Simulation summary

Task: estimate the r2SCAN + spin-orbit coupling result for CrCo2ZnN (P4/mmm).
Answer: orbital moment of N for c-axis magnetisation -0.003 μB, orbital magnetic moment of cobalt with spins along the a axis 0.044 μB and orbital magnetic moment of nitrogen with spins along the a axis 0.001 μB

Task: estimate the r²SCAN result for Ag7Te2S2 (C2/m).
Answer: first-neighbor distance r(Ag–S) 2.46 Å and first-neighbor distance r(Ag–Te) 2.91 Å

Task: estimate the r2SCAN shifted to the HSE06 gap result for Li3Tb2YSe6 (C2/m).
Answer: refractive index in the long-wavelength limit 2.47, ε_∞ 6.08, RI at 589 nm 2.64, long-wavelength Δn 0.105, birefringence at a wavelength of 589 nm 0.143 and E_onset (direct absorption, α = 1/μm) 3.47 eV

Q: What does HSE06 + spin-orbit coupling give for the Al0.625Ga0.375As0.5625P0.4375/aluminum arsenide heterojunction on GaAs(001)?
A: The conduction-band offset (AlAs minus Al0.625Ga0.375As0.5625P0.4375) is 0.0169 eV, the valence-band offset (Al0.625Ga0.375As0.5625P0.4375 minus AlAs) is 0.0763 eV, the computed energy gap of Al0.625Ga0.375As0.5625P0.4375 is 1.88 eV and the computed energy gap of AlAs is 1.97 eV.